Formula	Space group	Method	Result
AlPdMg	P63/mmc	r2SCAN	volume of the conventional unit cell 96.30 Å³; number of atoms in the cell 6
chalcopyrite copper gallium sulfide	-	SCAN	cell volume V (16 atoms) 295.8 Å³
Ti2ZrHfS8	P422	PET-MAD-S 1.6 (machine-learned potential)	unit cell volume 235.6 Å³; number of formula units Z 1; volume per atom 19.64 Å³
Cu3Al	I4/mmm	r2SCAN	conventional cell volume (Z = 2) 96.40 Å³
Cr5Ge3C	P63/mcm	PET-OMat-S (machine-learned potential)	volume of the unit cell 216.7 Å³; number of atoms in the cell 18
SnIn3Nb	R-3m	r2SCAN+rVV10	volume of the conventional unit cell (hexagonal axes, 15 atoms) 402.0 Å³; volume per atom 26.80 Å³
Pb3S2Se	Immm	PBEsol	unit cell volume 318.0 Å³; number of formula units Z 2
ZnSe	R3m	r2SCAN	unit cell volume (hexagonal axes, Z = 15) 682.6 Å³; volume per atom 22.75 Å³